PBEsol gives the (100) surface of K2MgGeSe4 [I-42m] (11.9 Å film) a CBM depth below vacuum of 3.75 eV. r2SCAN gives Cr$_2$PdSe$_6$ (chromium palladium selenide) [P$\bar{3}$1m, no. 162] (pressurized to 2 GPa) a density of electronic states g(E) within roughly 0.2 eV on either side of the Fermi level of 0.389 states/eV per atom, a degree of spin polarisation around E$_F$ of 46.61 % and a largest single-site spin moment (m$_{max}$) of 2.585 Bohr magnetons. r2SCAN+rVV10 gives Cu(100) on SrSnO$_3$(010) a shortest interatomic distance across the interface of 1.99 Å and an interfacial dipole energy of 0.351 eV. r2SCAN predicts that the Mg-Co compound Mg$_5$Co [C2/m, no. 12] has a ⟨μ$_{spin}$(Co)⟩ including induced moments of 1.41 Bohr magnetons. r2SCAN predicts that Ga5O7 [Pc] has a computed E$_g$ of 3.00 eV. r2SCAN+rVV10 predicts that Ba$_2$TiO$_4$(10$\bar{1}$) on Si(110) has an interface separation energy of 1.68 J m-2, a shortest interatomic distance across the interface of 1.70 Å and an interfacial dipole energy of -2.99 eV. HSE06 predicts that MgHgSn$_2$P$_4$ (magnesium mercury tin phosphide) [I$\bar{4}$, no. 82] has an electronic contribution to the dielectric constant of 9.69, a n of 3.11, a birefringence of 0.006, an optical reflectivity at photon energies below E$_g$ of 0.264 and an electronic polarizability α$_e$ of 35.4 Å³ per formula unit. r2SCAN predicts that the Ca-Pt compound CaPt [P6$_3$/mmc, no. 194] has an elastic stiffness constant C$_{11}$ of 97.7 GPa, an elastic stiffness constant C$_{12}$ of 44.5 GPa, an elastic stiffness constant C$_{13}$ of 55.0 GPa, an elastic stiffness constant C$_{33}$ of 172 GPa and an elastic stiffness constant C$_{44}$ of 29.9 GPa. r2SCAN gives the Sc-Zr-Sn compound Sc$_3$ZrSn$_2$ [P$\bar{4}$m2, no. 115] a Bader partial charge averaged over Sc sites of 1.33 e, a Bader partial charge averaged over Zr sites of 0.15 e and a Bader partial charge averaged over Sn sites of -2.07 e. r2SCAN with spin–orbit coupling predicts that Y3Pd2Si3 [Cmcm] (remark: The undoped crystal's own electrons and holes change the coefficient by 10 μV/K or more up to 10²¹ per cm³ at 300 K, up to 10²¹ at 600 K and up to 10²¹ at 900 K, and the second set's often at heavier doping and lower temperature too. Those values hang on the overlap, and on giving electrons and holes the same relaxation time. HSE06 gives these bands no gap) has an undoped Seebeck coefficient α at 300 K (scattering rate ∝ DOS) of -13 uV/K and an undoped Seebeck coefficient α at 600 K (scattering rate ∝ DOS) of -13 uV/K. r2SCAN predicts that MgCr$_4$Se$_8$ (magnesium chromium selenide) [F$\bar{4}$3m, no. 216] has a bulk modulus of 51 GPa. r2SCAN+rVV10 gives monolayer phosphorene in contact with MoSi$_2$(110) a work per unit area to rigidly separate the interface of 1.67 J m-2, a monolayer–substrate separation of 2.48 Å, a WF of the contact of 4.09 eV and a vacuum level change (sheet-covered minus bare surface) of 0.476 eV. r2SCAN+rVV10 gives Ba$_6$PtS$_5$ (barium platinum sulfide) [C2/m, no. 12] a Bader partial charge averaged over Ba sites of 1.44 e, a Bader partial charge averaged over Pt sites of -1.34 e and a Bader partial charge averaged over S sites of -1.46 e. HSE06 predicts that NiSn4 [I4/mmm] (-2.4% biaxial strain in the (001) plane) has a volume of 22.6 A^3/atom. r2SCAN predicts that the Ba-La-Zn compound BaLaZn$_{10}$ [Pmmm, no. 47] has a Bader partial charge averaged over Ba sites of 1.11 e, a Bader partial charge averaged over La sites of 1.40 e and a Bader partial charge averaged over Zn sites of -0.25 e. r2SCAN+rVV10 predicts that amorphous Zn72Ge28 oxide (remark: a learned potential made the glass; this method failed its lab check; its conductivities tend to be low) has an Allen–Feldman thermal conductivity κ$_{AF}$ at T = 600 K of 0.768 W m⁻¹ K⁻¹. r2SCAN+rVV10 gives the Na-In-Ga compound NaIn$_2$Ga [P4/mmm, no. 123] a bulk modulus of 40 GPa. r2SCAN+rVV10 predicts that C$_{13}$H$_{28}$N$_2$O$_{13}$ [P1, no. 1] has a ΔE$_f$ of -0.59 eV atom⁻¹. r2SCAN gives TaRhPt [Imm2] a bulk modulus of 263 GPa. HSE06 gives N on O's site in alpha-quartz SiO2 [P3221] a (0/+) defect level above the top of the valence band of 1.32 eV, a (0/+) defect level below the bottom of the conduction band of 6.47 eV, a (-/0) defect level above the top of the valence band of 3.74 eV and a (-/0) defect level below the bottom of the conduction band of 4.04 eV. r2SCAN+rVV10 with HSE06 band edges predicts that ZnSe(110) on top of Ga$_2$AsP(100) [zincblende (110)] has an E$_v$(ZnSe) - E$_v$(Ga$_2$AsP) of -0.820 eV and an E$_c$(ZnSe) - E$_c$(Ga$_2$AsP) of -0.238 eV. r2SCAN+D3(BJ) gives Ti$_2$Ta$_2$S$_5$Se$_3$ [P3m1, no. 156] (pressurized to 3 GPa) a density of electronic states g(E) within roughly 0.4 eV on either side of the Fermi level of 0.365 states/eV per atom. HSE06 gives the (110) surface of Ga8SbAs7 [F-43m] (ending in Ga4SbAs3 over Ga4As4, from the bulk band edges) a surface IP of 5.15 eV. SG4 predicts that CaCdOS [P63mc] (on the lattice of CaCdOSe) (remark: without LO-TO splitting) has a highest-frequency Γ mode without LO–TO splitting of 502 cm^-1. r2SCAN+rVV10 predicts that the In-Ga-Bi compound In$_6$GaBi$_2$ [Amm2, no. 38] has a CIELAB lightness of 91, a CIE a* of -1, a b* (CIELAB color) of 0.00 and a metric chroma C*$_{ab}$ of 1. r2SCAN+rVV10 shifted to the HSE06 gap gives C$_{28}$H$_{16}$N$_{10}$NiS$_4$ [I$\bar{4}$, no. 82] a long-wavelength limit of the optical refractive index n$_∞$ of 2.06, an electronic contribution to the dielectric constant of 4.26, a n(589 nm) of 2.34, a birefringence in the long-wavelength limit of 0.055, a birefringence value (Δn) at λ = 589 nm of 0.168 and a direct absorption onset at α = 1 μm⁻¹ of 2.61 eV. r2SCAN gives zinc-blende CdTe [F$\bar{4}$3m, no. 216] (uniaxially strained by -1.6% along [110]) a lowest zone-center optical phonon frequency (negative if imaginary) of 136.6 cm^-1. r2SCAN predicts that FeCoAlSi [Pmmm] has a magnetic moment on the iron atom of -0.19 Bohr magnetons and a magnetic moment on the cobalt atom of 0.40 Bohr magnetons. r2SCAN predicts that HfTi$_2$C$_2$ (hafnium titanium carbide) [R$\bar{3}$m, no. 166] has an unscreened Drude ħω_p of 3.29 eV, a smallest principal Drude plasma energy ħω_p of 2.79 eV, a lowest volume plasmon energy E$_p$ of 9.20 eV, a solar absorptance of an opaque sample of 51 %, a visible light transmittance of a 10 nm film of 30 % and a width of the energy range where the principal components of Re ε differ in sign of 0.00 eV. r2SCAN gives hexagonal InGaO$_3$ (T = 300 K) a frequency below which phonons contribute 50% of κ$_L$ of 65 cm^-1 and a frequency below which phonons contribute 90% of κ$_L$ of 194 cm^-1. HSE06 predicts that TaPdSe$_5$ (tantalum palladium selenide) [Cmcm, no. 63] has a computed E$_g$ of 0.00 eV. r2SCAN shifted to the HSE06 gap predicts that K$_2$PtPu$_3$O$_{12}$ (potassium platinum plutonium oxide) [P1, no. 1] has a 589 nm refractive index for polarization 52° off the c-axis of 2.33, a n (λ = 589 nm, E at 58° to b) of 2.39 and a 589 nm refractive index along an indicatrix axis inclined at 35° to a of 2.83.